Q: What does r2SCAN+rVV10 give for C₂₀H₁₆Cl₂N₂O₄Zn₂ (P1̄)?
A: The elastic tensor component C24 is -26.7 GPa, the elastic tensor component C25 is -5.5 GPa, the elastic tensor component C26 is 2.1 GPa, the elastic tensor component C34 is -5.7 GPa, the elastic tensor component C35 is -1.6 GPa and the elastic tensor component C36 is 0.4 GPa.

Task: estimate the r²SCAN result for MoV₂Ge₆ (C222).
Answer: elastic tensor component C11 280 GPa, elastic tensor component C12 57.6 GPa, elastic tensor component C13 69.5 GPa, elastic tensor component C22 291 GPa, elastic tensor component C23 70.6 GPa and elastic tensor component C33 352 GPa

Task: estimate the r2SCAN+rVV10 result for arsenic trioxide (As₂O₃) (C2).
Answer: elastic tensor component C11 57.6 GPa, elastic tensor component C12 24.0 GPa, elastic tensor component C13 2.5 GPa, elastic tensor component C22 43.9 GPa, elastic tensor component C23 6.0 GPa and elastic tensor component C33 25.3 GPa

Q: What does r2SCAN+rVV10 give for Ag2MgAsSe4 (I-4) (remark: elastically unstable)?
A: The elastic tensor component C11 is 64.1 GPa, the elastic tensor component C12 is 50.8 GPa, the elastic tensor component C13 is 45.0 GPa, the elastic tensor component C33 is 49.5 GPa, the elastic tensor component C44 is 10.9 GPa and the elastic tensor component C66 is -1.0 GPa.

Task: estimate the r²SCAN result for Co₃CrP₄ (Pm).
Answer: elastic tensor component C44 136 GPa, elastic tensor component C55 140 GPa, elastic tensor component C66 141 GPa, elastic tensor component C15 -1.4 GPa, elastic tensor component C25 10.1 GPa and elastic tensor component C35 6.4 GPa

Q: What does r2SCAN+U and HSE06 give for Ni₂VO₇P (Cm)?
A: The elastic tensor component C11 is 232 GPa, the elastic tensor component C12 is 82.2 GPa, the elastic tensor component C13 is 103 GPa, the elastic tensor component C22 is 189 GPa, the elastic tensor component C23 is 117 GPa and the elastic tensor component C33 is 214 GPa.

Q: What does r²SCAN give for Al₁₀Fe₂Th (Cmcm)?
A: The elastic tensor component C11 is 231 GPa, the elastic tensor component C12 is 39.3 GPa, the elastic tensor component C13 is 44.5 GPa, the elastic tensor component C22 is 227 GPa, the elastic tensor component C23 is 40.4 GPa and the elastic tensor component C33 is 207 GPa.

Q: What does r²SCAN give for yttrium orthoaluminate (YAlO₃) (Pmc2₁)?
A: The elastic tensor component C11 is 388 GPa, the elastic tensor component C12 is 185 GPa, the elastic tensor component C13 is 170 GPa, the elastic tensor component C22 is 215 GPa, the elastic tensor component C23 is 40.5 GPa and the elastic tensor component C33 is 226 GPa.